At the DFT (r2SCAN) level, the (10-10) facet of hexagonal Cu2Pd3Ba in P6/mmm, #191 (top layer a half layer of BaPd, then Cu) shows an isotropic surface stress f (tensile positive) of 1.8 N/m.
At the hybrid DFT (HSE06) level, MnIn2OsO8 in Cmmm shows a calculated VBM–CBM gap of 1.12 eV.
At the Tersoff (force field) level, β-cristobalite silicon dioxide in I-42d, #122 ((110) in-plane biaxial strain of +1.5%) shows a frequency of the lowest Γ-point optical mode (negative values denote imaginary frequencies) of 138.0 1/cm.
At the DFT (r2SCAN) level, tetragonal Zn2GeS4 in I-42m, #121 shows a constant-volume specific heat (Cv, 298 K) of 0.469 J/g·K.
According to r2SCAN+U+rVV10, tetragonal FeNaI4 in I-4, #82 has an enthalpy of formation of -0.60 eV atom⁻¹.
According to DFT (r2SCAN), Sr4Au3Al in Pmm2 has a Sr 4d projected DOS at the Fermi level (states/eV per Sr atom) of 0.71, an Au 5d projected DOS at the Fermi level (states/eV per Au atom) of 0.057 and an Al 3p projected DOS at the Fermi level (states/eV per Al atom) of 1.12.
At the DFT (r2SCAN) level, orthorhombic GaIr2Zr2 in Immm, #71 shows a main component Vzz of the EFG tensor at Zr of -3.66 ×10²¹ V/m², an EFG asymmetry parameter η at the Zr site of 0.14, a Zr quadrupolar coupling constant CQ (absolute value) of 15.6 MHz, a highest-frequency Zr NQR line of 4.65 MHz, a main component Vzz of the EFG tensor at Ga of 13.7 ×10²¹ V/m² and an EFG asymmetry parameter η at the Ga site of 0.70.
At the DFT (r2SCAN) level, NbVSn in I4mm shows an enthalpy of formation of -0.10 eV atom⁻¹.
According to hybrid DFT (HSE06), hexagonal Cu3Ge (copper germanide) in P6_3/mmc, #194 has a calculated VBM–CBM gap of 0.00 eV.
At the r2SCAN+U shifted to the HSE06 gap level, V4O7 in P-1 shows an index of refraction at 589 nm for light polarized 7° from the c-axis of 3.06, a 589 nm refractive index along an indicatrix axis inclined at 51° to b of 3.28 and a n (λ = 589 nm, E at 46° to a) of 3.94.
At the r2SCAN+U level, rhombohedral SnIn2MnO6 in R3, #146 shows a constant-volume specific heat (Cv, 298 K) of 0.395 J/g·K.
At the DFT (r2SCAN) level, tetragonal Al2MoW5 in P-4m2, #115 shows an enthalpy of formation of -0.11 eV atom⁻¹.